Q: What does HSE06 give for triclinic Br<sub>2</sub>CdCl<sub>2</sub>I<sub>2</sub>IrRb in P1?
A: The E<sub>form</sub> is -1.02 eV atom⁻¹.

Task: estimate the r2SCAN result for trigonal Cs<sub>3</sub>F<sub>9</sub>KMg<sub>2</sub> in P-3m1.
Answer: E<sub>form</sub> -3.11 eV atom⁻¹

Q: What does r2SCAN+rVV10 give for tetragonal CrMnV<sub>4</sub> in P4/mmm?
A: The E<sub>form</sub> is -0.08 eV atom⁻¹.

Q: What does MACE-MPA-0 (machine-learned potential) give for tetragonal In<sub>2</sub>MnS<sub>4</sub>Sn in I-42m?
A: The E<sub>form</sub> is -0.36 eV atom⁻¹.